Calculations on BaTiTe3 (space group P6_3/mmc) with r2SCAN+rVV10 yield an absorptive part of the interband relative permittivity at 3 eV of 8.7 and an absorptive part of the interband relative permittivity at 5 eV of 8.1.

Calculations on VCo3Ni4 (space group I4/mmm) with r2SCAN yield an absorptive part of the interband relative permittivity at 0.5 eV of 43, an absorptive part of the interband relative permittivity at 0.75 eV of 46, an absorptive part of the interband relative permittivity at 1 eV of 45, an absorptive part of the interband relative permittivity at 1.25 eV of 51, an absorptive part of the interband relative permittivity at 1.5 eV of 61 and an absorptive part of the interband relative permittivity at 2 eV of 43.

Calculations on Y4CuGa3 (space group P4/mmm) with r2SCAN yield an absorptive part of the interband relative permittivity at 0.5 eV of 27, an absorptive part of the interband relative permittivity at 0.75 eV of 17, an absorptive part of the interband relative permittivity at 1 eV of 17, an absorptive part of the interband relative permittivity at 1.25 eV of 29, an absorptive part of the interband relative permittivity at 1.5 eV of 35 and an absorptive part of the interband relative permittivity at 2 eV of 25.

Calculations on ScMg4 (space group I4/m) with r2SCAN yield an absorptive part of the interband relative permittivity at 0.5 eV of 128, an absorptive part of the interband relative permittivity at 0.75 eV of 69, an absorptive part of the interband relative permittivity at 1 eV of 38, an absorptive part of the interband relative permittivity at 1.25 eV of 21, an absorptive part of the interband relative permittivity at 1.5 eV of 16 and an absorptive part of the interband relative permittivity at 2 eV of 19.

Calculations on Sr2CoReO6 (space group R-3) with r2SCAN+U yield an absorptive part of the interband relative permittivity at 0.5 eV of 12, an absorptive part of the interband relative permittivity at 0.75 eV of 3.4, an absorptive part of the interband relative permittivity at 1 eV of 0.25, an absorptive part of the interband relative permittivity at 1.25 eV of 0.00, an absorptive part of the interband relative permittivity at 1.5 eV of 0.00 and an absorptive part of the interband relative permittivity at 2 eV of 2.8.

With r2SCAN, we obtain for Pt12Al3Sb (space group P4/mmm) an absorptive part of the interband relative permittivity at 3 eV of 21 and an absorptive part of the interband relative permittivity at 5 eV of 7.4.

With r2SCAN, we obtain for Pt9CuSb2 (space group P4/mmm) an absorptive part of the interband relative permittivity at 0.5 eV of 34, an absorptive part of the interband relative permittivity at 0.75 eV of 37, an absorptive part of the interband relative permittivity at 1 eV of 43, an absorptive part of the interband relative permittivity at 1.25 eV of 46, an absorptive part of the interband relative permittivity at 1.5 eV of 44 and an absorptive part of the interband relative permittivity at 2 eV of 37.

Calculations on SrIrSn5 (space group P4/mmm) with r2SCAN yield an absorptive part of the interband relative permittivity at 3 eV of 17 and an absorptive part of the interband relative permittivity at 5 eV of 6.6.

With r2SCAN, we obtain for Sc3Pd2Au2 (space group C2/m) an absorptive part of the interband relative permittivity at 3 eV of 13 and an absorptive part of the interband relative permittivity at 5 eV of 9.2.

With r2SCAN, we obtain for Cr3Si-type Mo3Al an absorptive part of the interband relative permittivity at 0.5 eV of 44, an absorptive part of the interband relative permittivity at 0.75 eV of 71, an absorptive part of the interband relative permittivity at 1 eV of 61, an absorptive part of the interband relative permittivity at 1.25 eV of 50, an absorptive part of the interband relative permittivity at 1.5 eV of 36 and an absorptive part of the interband relative permittivity at 2 eV of 31.

With r2SCAN, we obtain for CoGaAl2 (space group Cmcm) an absorptive part of the interband relative permittivity at 3 eV of 31 and an absorptive part of the interband relative permittivity at 5 eV of 10.

Calculations on ordered In0.75Al0.25 (space group R-3m) with r2SCAN yield an absorptive part of the interband relative permittivity at 0.5 eV of 169, an absorptive part of the interband relative permittivity at 0.75 eV of 127, an absorptive part of the interband relative permittivity at 1 eV of 71, an absorptive part of the interband relative permittivity at 1.25 eV of 53, an absorptive part of the interband relative permittivity at 1.5 eV of 28 and an absorptive part of the interband relative permittivity at 2 eV of 13.

Calculations on Y3Zr2TaN6 (space group C2/m) with r2SCAN yield an absorptive part of the interband relative permittivity at 0.5 eV of 42, an absorptive part of the interband relative permittivity at 0.75 eV of 47, an absorptive part of the interband relative permittivity at 1 eV of 17, an absorptive part of the interband relative permittivity at 1.25 eV of 7.7, an absorptive part of the interband relative permittivity at 1.5 eV of 4.2 and an absorptive part of the interband relative permittivity at 2 eV of 1.8.

Calculations on SbAs3 (space group R3m) with r2SCAN+rVV10 yield an absorptive part of the interband relative permittivity at 0.5 eV of 54, an absorptive part of the interband relative permittivity at 0.75 eV of 43, an absorptive part of the interband relative permittivity at 1 eV of 35, an absorptive part of the interband relative permittivity at 1.25 eV of 33, an absorptive part of the interband relative permittivity at 1.5 eV of 32 and an absorptive part of the interband relative permittivity at 2 eV of 31.

With r2SCAN, we obtain for Y3Zn4Ge4 (space group Immm) an absorptive part of the interband relative permittivity at 3 eV of 18 and an absorptive part of the interband relative permittivity at 5 eV of 9.8.

Calculations on Ti4C2ON (space group P2/m) with r2SCAN yield an absorptive part of the interband relative permittivity at 3 eV of 8.2 and an absorptive part of the interband relative permittivity at 5 eV of 9.2.